Computed values

Ba4AlSb4 (P42/nmc, tetragonal) by r²SCAN+rVV10 → reflectance at 450 nm 29 %, reflectance at 550 nm 29 %, reflectance at 633 nm 28 %, reflectance at 650 nm 28 %
Y4SiS3 (I4/mmm) by r²SCAN → reflectance at 450 nm 28 %, reflectance at 550 nm 30 %, reflectance at 633 nm 26 %, reflectance at 650 nm 25 %
LaAgCd (P-6m2, hexagonal) by r²SCAN → reflectance at 450 nm 48 %, reflectance at 550 nm 66 %, reflectance at 633 nm 71 %, reflectance at 650 nm 72 %
Sc3RhPdPtGa3 (P-6, hexagonal) by r²SCAN → reflectance at 450 nm 44 %, reflectance at 550 nm 52 %, reflectance at 633 nm 50 %, reflectance at 650 nm 50 %
La2Ni2Zn15 (R-3m) by r²SCAN → reflectance at 450 nm 60 %, reflectance at 550 nm 64 %, reflectance at 633 nm 63 %, reflectance at 650 nm 63 %
YCoGa5 (P4/mmm, tetragonal) by r²SCAN → reflectance at 450 nm 61 %, reflectance at 550 nm 55 %, reflectance at 633 nm 51 %, reflectance at 650 nm 52 %
MnFe6Ge6 (P6/mmm, hexagonal) by r²SCAN → reflectance at 450 nm 49 %, reflectance at 550 nm 51 %, reflectance at 633 nm 54 %, reflectance at 650 nm 55 %
NbAuAl (I4mm) by r²SCAN → reflectance at 450 nm 57 %, reflectance at 550 nm 51 %, reflectance at 633 nm 55 %, reflectance at 650 nm 56 %
Pt15Zn4Sn (P4/mmm, tetragonal) by r²SCAN → reflectance at 450 nm 62 %, reflectance at 550 nm 64 %, reflectance at 633 nm 64 %, reflectance at 650 nm 64 %
Li9Al4 (C2/m, monoclinic) by r²SCAN → reflectance at 450 nm 52 %, reflectance at 550 nm 46 %, reflectance at 633 nm 47 %, reflectance at 650 nm 48 %
BaIn (Pmma, orthorhombic) by r²SCAN → reflectance at 450 nm 56 %, reflectance at 550 nm 54 %, reflectance at 633 nm 51 %, reflectance at 650 nm 50 %
HfZr2AgN (P4/mmm, tetragonal) by r²SCAN → reflectance at 450 nm 51 %, reflectance at 550 nm 49 %, reflectance at 633 nm 52 %, reflectance at 650 nm 52 %
ScHfNi4 (F-43m) by r²SCAN → reflectance at 450 nm 56 %, reflectance at 550 nm 65 %, reflectance at 633 nm 73 %, reflectance at 650 nm 75 %
La2GaSn (Amm2, orthorhombic) by r²SCAN → reflectance at 450 nm 49 %, reflectance at 550 nm 48 %, reflectance at 633 nm 48 %, reflectance at 650 nm 48 %
Ni3In (Pm-3m, cubic) by r²SCAN → reflectance at 450 nm 53 %, reflectance at 550 nm 67 %, reflectance at 633 nm 71 %, reflectance at 650 nm 71 %
MnRhZn6 (P-6m2, hexagonal) by r²SCAN → reflectance at 450 nm 51 %, reflectance at 550 nm 49 %, reflectance at 633 nm 51 %, reflectance at 650 nm 51 %